Computed values

When manganese dicyanamide (space group P42/mnm, tetragonal) is calculated with PBEsol (remark: not the ground state), the cell volume V is 356.7 Å³ and the number of formula units Z is 2. We ran PET-OMat-S (machine-learned potential) on Ni6BSi2 (space group P-62m, hexagonal) and found that its cell volume V (9 atoms) is 92.41 Å³. We ran r2SCAN on GaCu3 (space group I4/mmm, tetragonal) and found that its cell volume V is 97.12 Å³ and its number of formula units Z is 2. When SnGeSe4 (space group P-3m1, trigonal) is calculated with LDA (remark: doubtful: it relaxed to a cell whose proportions differ from the given one's by over 8%), the cell volume V is 135.6 Å³, the number of atoms in the cell is 6 and the volume per atom is 22.60 Å³. We ran mBEEF on InAl2YO6 (space group R-3, rhombohedral) and found that its cell volume V (hexagonal axes) is 364.0 Å³ and its number of formula units Z is 3. We ran r2SCAN on Cu2Fe2Ca3As4 (space group P2/c, monoclinic) and found that its cell volume V is 435.8 Å³, its number of formula units Z is 2 and its volume per atom is 19.81 Å³. When Sn3InNi2 (space group Fmm2, orthorhombic) is calculated with r2SCAN, the cell volume V (Z = 4) is 445.0 Å³ and the volume per atom is 18.54 Å³. We ran PET-OMAD-S (machine-learned potential) on AgCuAl2 (space group Pmm2) and found that its cell volume V is 58.53 Å³ and its number of atoms in the cell is 4. When vacancy-ordered double perovskite cesium hexachlorostannate is calculated with PET-OMat-S (machine-learned potential), the cell volume V (36 atoms) is 1245 Å³. We ran PBEsol on Au2YLu (space group Fm-3m, cubic) and found that its cell volume V is 347.4 Å³ and its number of atoms in the cell is 16. When Cd2ZnSe2Te (space group P3m1, trigonal) is calculated with PBEsol, the cell volume V (6 atoms) is 167.5 Å³ and the volume per atom is 27.92 Å³. When Al2Ga2SrBa (space group P4mm, tetragonal) is calculated with r2SCAN, the cell volume V is 158.9 Å³ and the number of formula units Z is 1.